Calculations on Rb2Pa2S5 (Cmce) with r2SCAN+rVV10 yield an absolute difference between majority- and minority-spin VBM energies of 1.70 eV and a CBM offset between the two spin channels of 0.04 eV.